orthorhombic antiperovskite Sr3SiO, oxygen self-interstitial (O(i)), optimal growth conditions for forming the defect; r2SCAN+rVV10 with HSE06 band edges (remark: further charges may be stable); formation energy (EF = Eg/2) 1.15 eV
triclinic Rb2In2(Te4O10)(TeO3)2 (space group P-1), tin-on-indium substitution (Sn(In)), 1a site at x = 0, y = 0, z = 0, growth conditions giving the lowest defect formation energy; r2SCAN with HSE06 band edges; formation energy (EF = Eg/2) -0.11 eV
stannite copper zinc silicon sulfide, nitrogen-on-sulfur substitution (N(S)), optimal growth conditions for forming the defect; r2SCAN with HSE06 band edges; formation energy (EF = Eg/2) 1.91 eV
orthorhombic bismuth(III) selenide (space group Pnma), tin-on-bismuth substitution (Sn(Bi)), Wyckoff position 4c at (0.01, 0.25, 0.17), growth conditions giving the defect its lowest formation energy; r2SCAN+rVV10 with HSE06 band edges (remark: further charges may be stable); formation energy (EF = Eg/2) 0.49 eV
cubic Ag3Sn2Ge3P6 (space group I-43m), oxygen-on-phosphorus substitution (O(P)), optimal growth conditions for forming the defect; r2SCAN with HSE06 band edges; formation energy (EF = Eg/2) 1.99 eV
rhombohedral SmOF (samarium oxyfluoride) (space group R-3m), carbon-on-oxygen substitution (C(O)), optimal growth conditions for forming the defect; r2SCAN with HSE06 band edges (remark: further charges may be stable); formation energy (EF = Eg/2) 3.88 eV
triclinic CaMgP2O7 (calcium magnesium pyrophosphate) (space group P-1), vanadium-on-magnesium substitution, optimal growth conditions for forming the defect; r2SCAN with HSE06 band edges (remark: further charges may be stable); formation energy (EF = Eg/2) 0.35 eV
tetragonal SiO2 (silicon dioxide) (space group I-42d), fluorine-on-oxygen substitution (F(O)), optimal growth conditions for forming the defect; r2SCAN with HSE06 band edges (remark: further charges may be stable); formation energy (EF = Eg/2) 1.10 eV
orthorhombic AlF3 (aluminium fluoride) (space group Cmcm), lithium interstitial (Li(i)), optimal growth conditions for forming the defect; r2SCAN with HSE06 band edges; formation energy (EF = Eg/2) -1.06 eV
monoclinic Li4SeO5 (space group C2/c), hydrogen interstitial (H(i)), optimal growth conditions for forming the defect; r2SCAN with HSE06 band edges; formation energy (EF = Eg/2) 1.27 eV
Ag2MgSiTe4 (space group I-42m), Li on Mg's site, in the growth that favours it most; r2SCAN+rVV10 with HSE06 band edges; formation energy (EF = Eg/2) -0.10 eV
monoclinic Ca3Ga2P4 (space group C2/c), lanthanum-on-calcium substitution (La(Ca)), 8f site at (0.12, 0.37, 0.98), most favorable growth conditions for the defect; r2SCAN with HSE06 band edges; formation energy (EF = Eg/2) 0.88 eV
Sr3B2S6 (space group C2/c), F on S's site, site 8f at 0.22 0.31 0.78, in the growth that favours it most; r2SCAN with HSE06 band edges; formation energy (EF = Eg/2) 1.22 eV
triclinic RbSbS2 (space group P-1), tin-on-antimony substitution (Sn(Sb)), 2i, frac. coords. 0.28 0.99 0.59, growth conditions minimizing the defect's E_form; r2SCAN+rVV10 with HSE06 band edges; formation energy (EF = Eg/2) 0.39 eV
hexagonal WMoS4 (space group P-6m2), hydrogen interstitial (H(i)), optimal growth conditions for forming the defect; r2SCAN+rVV10 with HSE06 band edges (remark: further charges may be stable); formation energy (EF = Eg/2) 2.06 eV
monoclinic CdZnTe2 (space group Cm), cadmium on the zinc site (Cd(Zn)), 2a site at x = 0.75, y = 0, z = 0.42, growth conditions giving the lowest defect formation energy; r2SCAN+rVV10 with HSE06 band edges; formation energy (EF = Eg/2) -0.04 eV